DFT (PBEsol) predicts that ZrPdSi (space group #62) has a unit cell volume of 192.7 Å³ and a number of formula units Z of 4.
DFT (PBEsol) predicts that ordered Sn0.75Ge0.25Te0.125Se0.875 (space group #139) has a volume of the unit cell of 824.1 Å³ and a number of atoms in the cell of 32.
r²SCAN+rVV10 gives CsPd2Sb2 (space group #139) a cell volume (Z = 2) of 292.8 Å³ and a volume per atom of 29.28 Å³.
r2SCAN meta-GGA predicts that Be2B5C5 (space group #11) has a conventional cell volume (Z = 2) of 194.2 Å³.